DFT results

We ran PET-OMAD-S (machine-learned potential) on NbIr3 (R-3m) and found that its volume of the unit cell (hexagonal axes, 12 atoms) is 175.7 Å³.
When trigonal AlIn₂Sb₃ (P3m1, trigonal) is calculated with PBE, the volume of the unit cell (6 atoms) is 205.1 Å³ and the volume per atom is 34.19 Å³.
We ran r2SCAN+rVV10 on triclinic NaH₂BS₃O₁₂ (P1, triclinic) and found that its volume of the unit cell is 219.1 Å³, its number of atoms in the cell is 19 and its volume per atom is 11.53 Å³.
When trigonal W₃Se₂Te₄ (P3m1, trigonal) is calculated with r2SCAN+rVV10, the volume of the unit cell (9 atoms) is 221.6 Å³ and the volume per atom is 24.62 Å³.
When tetragonal Mn₇As₃ (P4/nmm, tetragonal) is calculated with r2SCAN+rVV10, the volume of the unit cell is 598.0 Å³ and the number of formula units Z is 4.
We ran SevenNet-0+D3(BJ) (machine-learned potential) on orthorhombic Li₂Si₂O₅ (lithium disilicate) (Ccc2, orthorhombic) and found that its volume of the unit cell is 408.5 Å³ and its number of atoms in the cell is 36.
When cubic Zn₅Sr (F4̄3m, cubic) is calculated with r2SCAN, the volume of the unit cell (24 atoms) is 448.4 Å³.
When tetragonal Ag₂Zr (I4/mmm, tetragonal) is calculated with PET-OMAD-S (machine-learned potential), the volume of the unit cell is 109.6 Å³ and the number of atoms in the cell is 6.
When La7HgBr12 (R-3) is calculated with r2SCAN+rVV10, the volume of the unit cell (hexagonal axes) is 2032 Å³, the number of atoms in the cell is 60 and the volume per atom is 33.86 Å³.
When tetragonal CdNa₂SiSe₄ (I4̄2m, tetragonal) is calculated with HSEsol, the volume of the unit cell (16 atoms) is 370.4 Å³.
We ran r2SCAN on triclinic Pt₇Ti₆Ge₅Sb₂ (P1, triclinic) and found that its volume of the unit cell is 378.4 Å³ and its number of formula units Z is 1.
We ran r2SCAN+rVV10 on monoclinic Cd₅Hg₃As₄Br₄ (P2/m, monoclinic) and found that its volume of the unit cell is 463.0 Å³ and its number of formula units Z is 1.